Co2CuGe2 in Pmma | r2SCAN | volume of the conventional unit cell (Z = 2): 125.7 Å³
Mn5H2F8 in I41md | r2SCAN+U | unit cell volume: 1529 Å³ | number of formula units Z: 8